Calculated properties

Calculations on K2MgSiS4 in I-42m with HSE06 hybrid DFT (remark: doubtful: it includes the strain energy of another functional's geometry) yield a formation energy of -1.28 eV per atom.